Compound & Space group & Method & Result \\
\hline
Ca5Ir2 & C2/c & DFT-r2SCAN & states at the Fermi level per eV per atom of its element (Ca 3d) 0.24; states at the Fermi level per eV per atom of its element (Ir 5d) 0.21 \\
SmNiB4 & I4/mmm & DFT-r2SCAN & states at the Fermi level per eV per atom of its element (Sm 5d) 0.43; states at the Fermi level per eV per atom of its element (Ni 3d) 0.66; states at the Fermi level per eV per atom of its element (B 2p) 0.14 \\
Sc3Hf2Zr & P2_1/m & DFT-r2SCAN & states at the Fermi level per eV per atom of its element (Sc 3d) 1.11; states at the Fermi level per eV per atom of its element (Hf 5d) 1.25; states at the Fermi level per eV per atom of its element (Zr 4d) 1.14 \\
Pt9CuIn2 & P4/mmm & DFT-r2SCAN & states at the Fermi level per eV per atom of its element (Pt 5d) 0.96; states at the Fermi level per eV per atom of its element (Cu 3d) 0.55; states at the Fermi level per eV per atom of its element (In 5s) 0.24; states at the Fermi level per eV per atom of its element (In 5p) 0.15 \\
Ti4IrAg & P4/mmm & DFT-r2SCAN & states at the Fermi level per eV per atom of its element (Ti 3d) 0.50; states at the Fermi level per eV per atom of its element (Ir 5d) 0.17; states at the Fermi level per eV per atom of its element (Ag 4d) 0.060 \\
Ni9Ge2Sb & P4/mmm & DFT-r2SCAN & states at the Fermi level per eV per atom of its element (Ni 3d) 0.35; states at the Fermi level per eV per atom of its element (Ge 4s) 0.004; states at the Fermi level per eV per atom of its element (Ge 4p) 0.16; states at the Fermi level per eV per atom of its element (Sb 5s) 0.007; states at the Fermi level per eV per atom of its element (Sb 5p) 0.26 \\
Y8Bi3AsTe4 & R-3m & r2SCAN+rVV10 & states at the Fermi level per eV per atom of its element (Te 5p) 0.079 \\
LaPd3Si & P4mm & DFT-r2SCAN & states at the Fermi level per eV per atom of its element (La 5d) 0.70; states at the Fermi level per eV per atom of its element (La 4f) 0.086; states at the Fermi level per eV per atom of its element (Pd 4d) 0.28; states at the Fermi level per eV per atom of its element (Si 3p) 0.55 \\
HfTi4Rh & C2/m & DFT-r2SCAN & states at the Fermi level per eV per atom of its element (Hf 5d) 0.48; states at the Fermi level per eV per atom of its element (Ti 3d) 0.84; states at the Fermi level per eV per atom of its element (Rh 4d) 0.17 \\
Pd6ZnIn3 & P21/m & DFT-r2SCAN & states at the Fermi level per eV per atom of its element (Pd 4d) 0.24; states at the Fermi level per eV per atom of its element (Zn 3d) 0.007; states at the Fermi level per eV per atom of its element (In 5s) 0.071; states at the Fermi level per eV per atom of its element (In 5p) 0.34 \\
Zn9Ga2Al & P4/mmm & DFT-r2SCAN & states at the Fermi level per eV per atom of its element (Zn 3d) 0.011; states at the Fermi level per eV per atom of its element (Ga 4s) 0.072; states at the Fermi level per eV per atom of its element (Ga 4p) 0.40; states at the Fermi level per eV per atom of its element (Al 3p) 0.41 \\
Y3RhPt2Zn2Sn & Amm2 & DFT-r2SCAN & states at the Fermi level per eV per atom of its element (Y 4d) 0.90; states at the Fermi level per eV per atom of its element (Rh 4d) 0.50; states at the Fermi level per eV per atom of its element (Pt 5d) 0.16; states at the Fermi level per eV per atom of its element (Zn 3d) 0.009; states at the Fermi level per eV per atom of its element (Sn 5s) 0.033; states at the Fermi level per eV per atom of its element (Sn 5p) 0.60 \\
Y3IrAu2Zn3 & P-62m & DFT-r2SCAN & states at the Fermi level per eV per atom of its element (Y 4d) 1.20; states at the Fermi level per eV per atom of its element (Ir 5d) 0.53; states at the Fermi level per eV per atom of its element (Au 5d) 0.071; states at the Fermi level per eV per atom of its element (Zn 3d) 0.011 \\
Sc2MgAu6 & C2/m & DFT-r2SCAN & states at the Fermi level per eV per atom of its element (Sc 3d) 0.86; states at the Fermi level per eV per atom of its element (Au 5d) 0.058 \\
Sc5Zn2Ga5 & Immm & DFT-r2SCAN & states at the Fermi level per eV per atom of its element (Sc 3d) 0.68; states at the Fermi level per eV per atom of its element (Zn 3d) 0.013; states at the Fermi level per eV per atom of its element (Ga 4s) 0.022; states at the Fermi level per eV per atom of its element (Ga 4p) 0.15 \\
Y2MgS3 & I4/mmm & DFT-r2SCAN & states at the Fermi level per eV per atom of its element (Y 4d) 0.58; states at the Fermi level per eV per atom of its element (S 3p) 0.052 \\
W3B2 & Immm & DFT-r2SCAN & states at the Fermi level per eV per atom of its element (W 5d) 0.53; states at the Fermi level per eV per atom of its element (B 2p) 0.065 \\
MnAu8Zn2 & C2/m & DFT-r2SCAN & states at the Fermi level per eV per atom of its element (Mn 3d) 0.21; states at the Fermi level per eV per atom of its element (Au 5d) 0.058; states at the Fermi level per eV per atom of its element (Zn 3d) 0.005 \\
Zr3Nb3Ru10B4 & Amm2 & DFT-r2SCAN & states at the Fermi level per eV per atom of its element (Zr 4d) 0.17; states at the Fermi level per eV per atom of its element (Nb 4d) 0.33; states at the Fermi level per eV per atom of its element (Ru 4d) 0.18; states at the Fermi level per eV per atom of its element (B 2p) 0.10 \\
Sr3Pd4Zn2 & C2/m & DFT-r2SCAN & states at the Fermi level per eV per atom of its element (Sr 4d) 0.36; states at the Fermi level per eV per atom of its element (Pd 4d) 0.13; states at the Fermi level per eV per atom of its element (Zn 3d) 0.006 \\
BaY5Ag6 & Cmmm & DFT-r2SCAN & states at the Fermi level per eV per atom of its element (Ba 5d) 0.81; states at the Fermi level per eV per atom of its element (Y 4d) 0.89; states at the Fermi level per eV per atom of its element (Ag 4d) 0.056 \\
ScPdAl2 & Cmcm & DFT-r2SCAN & states at the Fermi level per eV per atom of its element (Sc 3d) 0.81; states at the Fermi level per eV per atom of its element (Pd 4d) 0.12; states at the Fermi level per eV per atom of its element (Al 3p) 0.28 \\
Hf4GaC2Bi & P-6m2 & DFT-r2SCAN & states at the Fermi level per eV per atom of its element (Hf 5d) 0.34; states at the Fermi level per eV per atom of its element (Ga 4s) 0.021; states at the Fermi level per eV per atom of its element (Ga 4p) 0.12; states at the Fermi level per eV per atom of its element (C 2p) 0.040; states at the Fermi level per eV per atom of its element (Bi 6s) 0.023; states at the Fermi level per eV per atom of its element (Bi 6p) 0.37 \\
Mg6ZnCrO8 & P4/mmm & r2SCAN+U & states at the Fermi level per eV per atom of its element (Zn 3d) 0.001; states at the Fermi level per eV per atom of its element (Cr 3d) 0.61; states at the Fermi level per eV per atom of its element (O 2p) 0.020 \\
ZrPd9Sn2 & P4/mmm & DFT-r2SCAN & states at the Fermi level per eV per atom of its element (Zr 4d) 0.28; states at the Fermi level per eV per atom of its element (Pd 4d) 0.097; states at the Fermi level per eV per atom of its element (Sn 5s) 0.044; states at the Fermi level per eV per atom of its element (Sn 5p) 0.31 \\
La6NiIr3 & P2_1/m & DFT-r2SCAN & states at the Fermi level per eV per atom of its element (La 5d) 0.68; states at the Fermi level per eV per atom of its element (La 4f) 0.065; states at the Fermi level per eV per atom of its element (Ir 5d) 0.12; states at the Fermi level per eV per atom of its element (Ni 3d) 0.29 \\
MgPd5Al & P4/mmm & DFT-r2SCAN & states at the Fermi level per eV per atom of its element (Pd 4d) 0.32; states at the Fermi level per eV per atom of its element (Al 3p) 0.45 \\
BaFe2Al3 & Cmcm & DFT-r2SCAN & states at the Fermi level per eV per atom of its element (Ba 5d) 0.58; states at the Fermi level per eV per atom of its element (Fe 3d) 0.93; states at the Fermi level per eV per atom of its element (Al 3p) 0.22 \\
Y3In11 & Immm & DFT-r2SCAN & states at the Fermi level per eV per atom of its element (Y 4d) 0.70; states at the Fermi level per eV per atom of its element (In 5s) 0.11; states at the Fermi level per eV per atom of its element (In 5p) 0.23 \\
CaLa2Ni3Pt6 & R-3m & DFT-r2SCAN & states at the Fermi level per eV per atom of its element (Ca 3d) 0.15; states at the Fermi level per eV per atom of its element (La 5d) 0.36; states at the Fermi level per eV per atom of its element (La 4f) 0.046; states at the Fermi level per eV per atom of its element (Ni 3d) 0.63; states at the Fermi level per eV per atom of its element (Pt 5d) 0.30 \\
Y2CoRh & P4/mmm & DFT-r2SCAN & states at the Fermi level per eV per atom of its element (Y 4d) 0.13; states at the Fermi level per eV per atom of its element (Co 3d) 0.040; states at the Fermi level per eV per atom of its element (Rh 4d) 0.24 \\
Heusler Co2FeSn & Fm-3m & DFT-r2SCAN & states at the Fermi level per eV per atom of its element (Co 3d) 0.097; states at the Fermi level per eV per atom of its element (Fe 3d) 0.044; states at the Fermi level per eV per atom of its element (Sn 5s) 0.029; states at the Fermi level per eV per atom of its element (Sn 5p) 0.20 \\